[r2SCAN+rVV10] strontium silver bismuth sulfide (SrAgBiS3) in P21/m: bulk modulus = 52 GPa
[r2SCAN] TlC3ON3 in C2/c: bulk modulus = 13 GPa
[r2SCAN] strontium magnesium ruthenium oxide (Sr10MgRu4O20) in I4/m: bulk modulus = 134 GPa
[r2SCAN] cesium samarium oxide (CsSmO2) in P63/mmc: bulk modulus = 81 GPa
[r2SCAN+rVV10] cobalt distannide (CoSn2) in I4/mcm: bulk modulus = 112 GPa
[r2SCAN+U] alpha-vanadium oxysulfate: bulk modulus = 56 GPa
[revPBE+D3] Y3Fe5O12 in Ia-3d: bulk modulus = 148 GPa; vs expt.: bulk modulus 163.97 GPa (garnet, cubic, 293 K, adiabatic, from single-crystal elastic constants, ultrasonic pulse)
[r2SCAN] Ti-Co-Au compound Ti2Co2Au in P4/mbm: bulk modulus = 163 GPa
[HSE06] molybdenum iron silicide (MoFe3Si2) in P4/mmm: bulk modulus = 298 GPa
[r2SCAN] bismuth ruthenium oxide (BiRuO4) in C2/c: bulk modulus = 103 GPa
[r2SCAN] La-Ir-Ga compound La2Ir2Ga in C2/c: bulk modulus = 105 GPa
[r2SCAN] Ti4AlSnC2 in P-6m2: bulk modulus = 147 GPa
[r2SCAN] Hf-Nb-Ru compound Hf3NbRu4 in Pmmm: bulk modulus = 218 GPa
[r2SCAN] NiPdSi2 in Pmc21: bulk modulus = 172 GPa
[r2SCAN+rVV10] GaNbO4 in I-4: bulk modulus = 6 GPa
[rev-vdW-DF2] indium metal (In) in I4/mmm: bulk modulus = 38 GPa; vs expt.: bulk modulus 41.1 GPa (fct)